DFT results

According to PBEsol, Cu2InGaSe4 in I-42m has a unit cell volume of 363.5 Å³ and a number of formula units Z of 2.